{"compound": "Ca4SnGe", "space_group": "P21/m", "method": "DFT-r2SCAN", "cell volume V [Å³]": 358.9, "number of formula units Z": 2}
{"compound": "W2C", "space_group": "P-31m", "method": "DFT (LDA)", "unit cell volume [Å³]": 108.7, "number of formula units Z": 3, "volume per atom [Å³]": 12.08}
{"compound": "cobalt copper phosphide Co5CuP", "space_group": "P4/mmm", "method": "SevenNet-l3i5 (machine-learned potential)", "cell volume V [Å³]": 79.47, "number of formula units Z": 1, "volume per atom [Å³]": 11.35}
{"compound": "Ga3AlO6", "space_group": "R3", "method": "SevenNet-0 (machine-learned potential)", "unit-cell volume (hexagonal axes) [Å³]": 292.0, "number of formula units Z": 3}
{"compound": "ordered Mg0.25Zn0.75O", "space_group": "Pc", "method": "rigid-ion Morse (force field)", "unit cell volume [Å³]": 188.3, "number of atoms in the cell": 16, "volume per atom [Å³]": 11.77}
{"compound": "intermetallic TiTa6W", "space_group": "P4/mmm", "method": "r2SCAN+rVV10", "unit cell volume (8 atoms) [Å³]": 139.4}
{"compound": "scandium palladium arsenide ScPdAs", "space_group": "P6_3mc", "method": "r2SCAN+rVV10", "cell volume [Å³]": 105.1, "number of formula units Z": 2, "volume per atom [Å³]": 17.52}
{"compound": "PtAl6Ge2", "space_group": "P-62m", "method": "DFT-r2SCAN", "unit cell volume [Å³]": 150.8, "number of atoms in the cell": 9}
{"compound": "magnesium zirconium chloride MgZrCl6", "space_group": "P-31c", "method": "r2SCAN+rVV10", "volume of the conventional unit cell [Å³]": 406.4, "number of atoms in the cell": 16, "volume per atom [Å³]": 25.40}
{"compound": "potassium thallium iron oxide KTlFe2O4", "space_group": "R-3", "method": "r2SCAN+U", "cell volume V (hexagonal axes, Z = 6) [Å³]": 769.0}
{"compound": "Pd2La8Se2SO3", "space_group": "C2/m", "method": "MACE-MPA-0 (machine-learned potential)", "unit-cell volume [Å³]": 747.4, "number of formula units Z": 2}
{"compound": "intermetallic TaNb2Mo3", "space_group": "Cmmm", "method": "DFT-r2SCAN", "volume of the conventional unit cell [Å³]": 200.0, "number of formula units Z": 2, "volume per atom [Å³]": 16.67}
{"compound": "Pb3Ge4", "space_group": "R-3m", "method": "PET-OMAD-S (machine-learned potential)", "unit-cell volume (hexagonal axes, 42 atoms) [Å³]": 1275}
{"compound": "Sc32SiSb31", "space_group": "Im-3m", "method": "DFT-PBEsol", "cell volume V (128 atoms) [Å³]": 2900, "volume per atom [Å³]": 22.66}
{"compound": "NiHgPb4", "space_group": "I422", "method": "rSCAN", "unit-cell volume [Å³]": 304.2, "number of formula units Z": 2}
{"compound": "CdAgSbS4", "space_group": "I-4", "method": "DFT (LDA)", "unit cell volume (Z = 2) [Å³]": 337.2}